Calculated properties

Crystal; Symmetry; Method; Total spin moment [μB/formula unit]
LiSi2BO6; I-42d; DFT-r2SCAN; 0.00
Cs3NiO3; Amm2; PBE0; 0.00
Mn2Pd8Te; Immm; DFT-r2SCAN; 0.00
Be2SeS; P-4m2; DFT-HSE06; 0.00
Li2TlB2; R-3m; r²SCAN+rVV10; 0.00
CoNi3O4; Cmmm; AM05; 6.75
HfV2O7; P21/c; DFT-r2SCAN; 0.00
In4SnTeBr4; P-4m2; HSEsol; 0.00